Q: What does hybrid DFT (HSE06) give for Cu4BrCl5 [Pmmn]?
A: The maximum absolute site-projected moment within Cu spheres is 0.56 μ_B and the maximum absolute site-projected moment within Cl spheres is 0.12 μ_B.

Task: estimate the r2SCAN + SOC result for CuScS2 [R3m].
Answer: valence-band spin splitting Δ_v 1 meV and spin splitting of the conduction band 0.00 meV

Q: What does DFT (PBEsol) give for tetragonal Al3PAs2 [I-4m2, no. 119]?
A: The average volume per atom is 22.1 Å^3/atom.

Task: estimate the r2SCAN+rVV10 result for a P4_12_12 TeO2(101)/I4_1/amd ZrSiO4(110) stack.
Answer: W_sep 0.780 J/m², d_min (film–substrate) 2.09 angstrom and interface dipole -0.792 eV